Simulation summary

Within PET-OMat-S (machine-learned potential), Mn<sub>3</sub>InO<sub>6</sub> (R3, no. 146) (remark: not the ground state) is found to have a unit cell volume (hexagonal axes, 30 atoms) of 340.6 Å³.

Sc<sub>4</sub>SbS<sub>3</sub> (P6<sub>3</sub>/mmc, no. 194) was studied in DFT-r2SCAN, where its unit cell volume equals 309.8 Å³ and its number of atoms in the cell equals 16.

Hg5S3Se2 (R3m) was studied in DFT (LDA), where its unit cell volume (hexagonal axes, 30 atoms) equals 782.7 Å³.

MnCoRhSi (F-43m) was studied in DFT-r2SCAN, where its cell volume V equals 194.7 Å³ and its number of atoms in the cell equals 16.

beta-BaCu<sub>4</sub>S<sub>3</sub> was studied in DFT-r2SCAN, where its unit-cell volume equals 574.4 Å³ and its number of formula units Z equals 4.

Within DFT-PBEsol, Ba<sub>3</sub>Al<sub>2</sub>GeSi (Imm2, no. 44) is found to have a volume of the conventional unit cell (Z = 2) of 430.4 Å³.

MoReS<sub>4</sub> (Cm, no. 8) was studied in DFT (LDA), where its volume of the conventional unit cell equals 199.6 Å³ and its number of formula units Z equals 2.

Within DFT-r2SCAN, In<sub>5</sub>Ga<sub>2</sub>Sb<sub>3</sub>As<sub>4</sub> (R3m, no. 160) is found to have a unit cell volume (hexagonal axes) of 1244 Å³ and a number of atoms in the cell of 42.